| crystal | space group | method | remark | result |
|---|---|---|---|---|
| Cr1 Cu2 S4 | P-42m | r2SCAN+rVV10 | - | cell volume (7 atoms) 139.0 Å³; volume per atom 19.85 Å³ |
| As1 B4 N3 | P-43m | r²SCAN | - | cell volume (8 atoms) 61.96 Å³ |
| ReSnTeS2Se | Cm | r2SCAN+rVV10 | - | cell volume (24 atoms) 567.9 Å³ |
| Al1 Rh2 W1 | P4/mmm | PET-MAD-S 1.6 (machine-learned potential) | - | cell volume 55.80 Å³; number of formula units Z 1 |
| B1 magnesium telluride | - | r2SCAN+D3(BJ)+SOC | - | cell volume 206.0 Å³; number of atoms in the cell 8 |
| Fe1 Ir1 Ni1 Pt1 | P2/m | SevenNet-0 (machine-learned potential) | not the ground state | cell volume 53.00 Å³; number of formula units Z 1 |
| Au4 Mg3 Ta1 | P4/mmm | DFT-LDA | - | cell volume 133.3 Å³; number of formula units Z 1 |
| AgNaCl2 | R-3m | GGA-PBEsol | - | cell volume (hexagonal axes) 252.8 Å³; number of formula units Z 3 |